Simulation summary

[r2SCAN + SOC] monoclinic Pb2SrO2Te (P21/m): spin-orbit-induced spin splitting in the valence band = 0.00 meV, linear spin-splitting coefficient for holes = 0.00 eV Å, conduction-band spin splitting = 0.00 meV, SOC-induced spin-splitting parameter α (conduction band) = 0.00 eV Å
[r2SCAN + SOC] monoclinic ZnYF5 (C2/c): spin-orbit-induced spin splitting in the valence band = 0.00 meV, linear spin-splitting coefficient for holes = 0.00 eV Å, conduction-band spin splitting = 0.00 meV, SOC-induced spin-splitting parameter α (conduction band) = 0.00 eV Å